Simulation summary

When CuCr2S4 (Fd-3m) is measured, the saturation moment per atom is 0.654 μB (spinel, 4 K). Within r²SCAN, CuCr2S4 (Fd-3m) is found to have a net magnetization of 0.73 μB/atom.

Measurements on InMg (P4/mmm) find a = 4.58 Å (L1_0, face-centred tetragonal cell). Within r²SCAN, InMg (P4/mmm) is found to have a calculated density of 5.083 g/cc, an average nearest-neighbor distance of 3.151 Å, a cell length a of 3.242 Å, a length of lattice vector c of 4.325 Å and a mean Mg-site bond distance (CN = 12) of 3.181 Å.

Within r²SCAN, Nb3P6TeO24 (R3) is found to have an ab-plane effective electron mass of 5.2 mₑ and a m_e* along c of 6.8 mₑ.

Holes in monoclinic Li2SnO3 (C2/c) was studied in r²SCAN + SOC, where its maximum power factor per unit relaxation time (PF/τ) at room temperature equals 36 ×10¹⁰ W/(m K² s).

LiMg4Ru2H13 (P63/mmc) was studied in r²SCAN, where its energy above the ground-state hull equals 0.0 meV atom⁻¹, its cohesive energy equals 2.98 eV/atom and its calculated density equals 3.07 g/cc.

Within r²SCAN+U, AgCoAsO4 (I-4) is found to have a B/G of 5.47, a longitudinal sound velocity of 4.17 km/s, a transverse wave speed c_T of 1.60 km/s, a mean acoustic wave velocity of 1.81 km/s, a Debye temperature of 217 K and a κ_L,min of 0.66 W/m·K.

Within HSE06, alpha-Bi2O2(SeO3) (Aem2) is found to have a calculated minimum direct band gap of 4.42 eV, a calculated energy gap including spin-orbit interaction of 3.78 eV, a calculated density of 7.24 g/cc and a signed distance to the hull of all other phases (positive above) of -48 meV atom⁻¹.

K2ZrBr4Cl2 (C2/m) was studied in r²SCAN+rVV10, where its VB1–VB2 splitting equals 0.11 eV.

Within r²SCAN, Y3Pt2AuIn3 (P-62m) is found to have an average interband ε₂ between 800 and 2500 nm of 20.

An O dopant on a Cl site (O_Cl) in C13H11ClCuN3 (Cmc21) was studied in r²SCAN+rVV10 with HSE06 band edges (remark: further charges may be stable), where its zero-phonon line for hole capture in charge state -1 equals 2.03 eV, its Franck–Condon relaxation energy on hole trapping by the -1 charge state equals 0.38 eV, its mean energy of the phonons coupled to hole capture by a centre of charge -1 equals 83 meV, its classical hole capture barrier from the configuration coordinate diagram (initial charge -1) equals 1.78 eV, its emission peak energy for radiative hole capture in charge state -1 equals 1.65 eV and its emission FWHM at room temperature for hole capture in charge state -1 equals 0.44 eV.

Ti2Pd2Co2ZnAl (P-4m2) was studied in PBEsol, where its lowest optical-branch frequency at the BZ center (negative for an imaginary mode) equals 104.8 cm^-1.

Mg2Pd4GaSn (R-3m) was studied in r²SCAN, where its calculated energy gap including spin-orbit interaction equals 0.00 eV.